Calculated properties

## tetragonal La-Ru-Zn compound La<sub>3</sub>Ru<sub>2</sub>Zn (P4/mmm)
r2SCAN meta-GGA results
CIELAB lightness L*: 80
CIE 1976 a* coordinate: 0.00
CIELAB b*: 1
metric chroma C*<sub>ab</sub>: 1

## monoclinic francium barium tantalum sulfide FrBaTaS<sub>4</sub> (P2<sub>1</sub>/m)
r2SCAN+rVV10 results
average QTAIM charge of Fr: 0.85 e
average QTAIM charge of Ba: 1.51 e
average QTAIM charge of Ta: 2.03 e
average QTAIM charge of S: -1.10 e